## NaCoScCl6 (P-31c)
r²SCAN+U results
average Bader volume of Na: 9.7 Å³
average Bader volume of Co: 10.6 Å³
average Bader volume of Sc: 9.6 Å³
average Bader volume of Cl: 30.7 Å³